Simulation summary

PBEsol predicts that C1 Co1 Ir1 Mg1 Ru1 (Pmmm, no. 47) (m/n superlattice, m = 1, n = 1) has an average distance between Ir and its 2 nearest neighbours of 2.004 Å.